SnHf2MoS8 (space group No. 12), neutral V_Hf center, periodic cell with 24 atoms by HSE06 => density of states within about 0.4 eV of the Fermi level 0.081 states/eV per atom
NbW2MoSe8 (space group No. 8) by HSE06+D3(BJ) => density of states within about 0.4 eV of the Fermi level 0.199 states/eV per atom
Zr2TiCrN4 (space group No. 74) by r2SCAN => density of states within about 0.4 eV of the Fermi level 0.389 states/eV per atom, spin polarisation near the Fermi level 5.29 %, largest spin moment on one atom 2.533 μB
LaTi2Rh2 (space group No. 139), Lu_La center, substitution level 1/5 by BEEF-vdW => density of states within about 0.4 eV of the Fermi level 0.933 states/eV per atom
Ni6GaAl5 (space group No. 65) by optPBE-vdW => density of states within about 0.4 eV of the Fermi level 0.443 states/eV per atom
Ga2Al2N3As (space group P1), S substituting for As (next to 1 Al and 3 Ga), 1 in 4 by HSE06 => density of states within about 0.4 eV of the Fermi level 0.064 states/eV per atom
V3W (space group Fm-3m), neutral V-on-W antisite, 32-atom cell by PBEsol (remark: doubtful: the average over energy may be far from the value at the Fermi level itself, and can even change the other way) => density of states within about 0.4 eV of the Fermi level 1.364 states/eV per atom
MgPt5Ga (space group P4/mmm), Al substituting for Ga, 1 in 4 by r2SCAN+SOC => density of states within about 0.4 eV of the Fermi level 0.723 states/eV per atom